DFT results

r2SCAN run on BiTiSbO6 (P312) finished: strongest IR peak position = 291 1/cm, intensity of the strongest IR band = 2067 km/mol, infrared intensity sum = 12334 km/mol, max. polar LO freq. = 706 1/cm
r2SCAN run on Au₃Ga (Cmcm, No. 63) finished: D(EF) with spin-orbit interaction = 0.24 per eV per atom